With r²SCAN, we obtain for Ag$_{3}$PdCa$_{4}$ (space group Pmm2) (remark: metallic, and in good metals electrons carry most of the heat) a K/μ of 2.30, a longitudinal sound velocity v$_{L}$ of 3.74 km/s, a transverse sound velocity of 1.96 km/s, an average sound speed v$_{avg}$ of 2.19 km/s, a Debye characteristic temperature of 221 K and a minimum phonon thermal conductivity of 0.49 W/mK.
With r²SCAN, we obtain for BiNdBa$_{2}$O$_{6}$ (space group C2/m) a CB effective mass m$_{e}$* at 13° from the a* direction of 0.43 mₑ, a m$_{e}$*[010] of 0.44 mₑ and a m$_{e}$* at 13° from c of 0.45 mₑ.
Calculations on ZrRb$_{3}$Te$_{3}$ (space group C2/m) with r²SCAN+rVV10 yield a number of 5p electrons per tellurium atom in filled states of 4.9 and a barycentre of the filled part of the Te 5p band referenced to the valence band edge E$_{v}$ of -2.62 eV.
Calculations on Cu$_{6}$BaTe$_{6}$S (space group P2) with r²SCAN yield a 5d-projected local density of states at the Fermi level per eV per barium atom of 0.003, a 3d-projected local density of states at the Fermi level per eV per copper atom of 0.021, a 5s-projected local density of states at the Fermi level per eV per tellurium atom of 0.002, a 5p-projected local density of states at the Fermi level per eV per tellurium atom of 0.039 and a 3p-projected local density of states at the Fermi level per eV per sulfur atom of 0.055.
Calculations on MgAg$_{2}$O$_{4}$ (space group I4$_{1}$/a) with r²SCAN yield an energy above the hull (EAH) of 88 meV per atom, an E$_{coh}$ of 3.54 eV atom⁻¹ and a volumetric mass density of 6.33 g cm⁻³.
Calculations on the orthorhombic CoMnSi(100) surface (space group Pnma) with r²SCAN yield a surface energy σ of 2.19 J m-2.
With r²SCAN+rVV10, we obtain for wurtzite-stannite copper cadmium germanium sulfide a ΔE$_{f}$ of -0.52 eV atom⁻¹.
With r²SCAN+rVV10, we obtain for ordered ZnTe$_{0.25}$Se$_{0.75}$ (space group P-43m) a shear modulus μ of 28.3 GPa, a Young modulus of 73.8 GPa, a transverse contraction ratio of 0.30, a volumetric mass density of 5.46 g cm⁻³, an inverse volume compressibility of 63.1 GPa and a universal anisotropy of 0.79.